Computed values

Task: estimate the r²SCAN+rVV10 result for monoclinic ZrTl2CsBr8 in P2/m.
Answer: density of states at the Fermi energy 0.045 per eV per atom

Q: What does r²SCAN+rVV10 give for PdAu2Te6 in P-31m?
A: The density of states at the Fermi energy is 0.51 per eV per atom.

Task: estimate the DFT (r2SCAN) result for VPt6Zn in P4/mmm.
Answer: density of states at the Fermi energy 0.79 per eV per atom

Q: What does DFT (r2SCAN) give for orthorhombic ZnAu3Mn2 in Cmmm?
A: The density of states at the Fermi energy is 0.32 per eV per atom.

Task: estimate the DFT (r2SCAN) result for tetragonal AgCu5BaP2 in P4/mmm.
Answer: density of states at the Fermi energy 0.21 per eV per atom

Task: estimate the DFT (r2SCAN) result for tetragonal Al7Y12As in I4/mcm.
Answer: density of states at the Fermi energy 0.44 per eV per atom

Q: What does DFT (r2SCAN) give for orthorhombic CoSc3 in P212121?
A: The density of states at the Fermi energy is 0.92 per eV per atom.

Q: What does DFT (r2SCAN) give for Ta2V4Ga3N3 in C2/c?
A: The density of states at the Fermi energy is 0.43 per eV per atom.